First-principles data

Zn₇P₁₀ [Fdd2] by r²SCAN -> electron effective mass along c 0.35 m_e, electron effective mass along [010] 0.64 m_e, me* along a 0.74 m_e
CaPdGeO₅ [C2/c] by r²SCAN -> me* at 12° from the (100) plane normal 0.61 m_e, electron effective mass along [010] 0.90 m_e, electron effective mass at 12° from the c axis 3.7 m_e
K₂PuBr₆ [C2/m] by r²SCAN+rVV10 -> me* at 18° from the ab-plane normal 7.6 m_e, electron effective mass along [010] 18 m_e
AgPu(SO₄)₂ [C2/m] by r²SCAN -> electron effective mass along [010] 6.1 m_e, me* along a 26 m_e
Sn₂VBr₆ [P2₁/c] by r²SCAN+U+rVV10 -> electron effective mass at 5° from the c axis 0.28 m_e, me* at 5° from the (100) plane normal 3.1 m_e, electron effective mass along [010] 3.6 m_e
Bi₂InS₄Cl [C2/m] by r²SCAN+rVV10 -> electron effective mass along [010] 0.21 m_e, electron effective mass at 6° from the c axis 0.28 m_e, me* at 6° from the (100) plane normal 0.47 m_e
NdDyH₂I₄ [P6̄m2] by r²SCAN+rVV10 -> ab-plane effective electron mass 1.4 m_e, electron effective mass along c 0.69 m_e
Ba2ZnGeO [P21/m] by r²SCAN+rVV10 -> electron effective mass along [010] 0.38 m_e, electron mass 5° off the [101] direction 0.47 m_e, electron mass 8° off the [101̄] direction 2.4 m_e